DFT results

[r²SCAN] Na4Al2Si4O13 [I-42m]: cell volume V = 650.4 Å³, number of formula units Z = 2, volume per atom = 14.14 Å³
[vdW-DF-cx] WAlN2 [P3m1]: volume of the conventional unit cell = 44.35 Å³, number of atoms in the cell = 4
[GGA-PBEsol] Ti6CSb2 [P-62m]: volume of the conventional unit cell = 141.6 Å³, number of formula units Z = 1
[PET-OMat-S (machine-learned potential)] LaCoIn6 [P4/mmm]: unit cell volume (8 atoms) = 198.7 Å³, volume per atom = 24.83 Å³
[r2SCAN+rVV10] AlPSiS [P3m1]: unit cell volume = 85.55 Å³, number of atoms in the cell = 4
[GGA-PBEsol] BeZnSn2As4 [I-42m]: cell volume (16 atoms) = 375.7 Å³, volume per atom = 23.48 Å³
[r2SCAN+U] Ra2PuSnO6 [Fm-3m]: volume of the unit cell = 642.0 Å³, number of atoms in the cell = 40
[r²SCAN] KZnInCl6 [C2]: cell volume V = 500.8 Å³, number of atoms in the cell = 18, volume per atom = 27.82 Å³
[r²SCAN] BaCa3Se4 [P4/mmm]: cell volume V = 234.1 Å³, number of formula units Z = 1, volume per atom = 29.27 Å³
[PET-OMAD-S (machine-learned potential)] CdAgPt2In2 [P-4m2]: unit-cell volume = 125.6 Å³, number of formula units Z = 1
[r²SCAN] Ge3P4 [P6_3/m]: unit cell volume (14 atoms) = 329.9 Å³, volume per atom = 23.56 Å³
[r²SCAN] rock-salt BaO: conventional cell volume (8 atoms) = 170.4 Å³, volume per atom = 21.30 Å³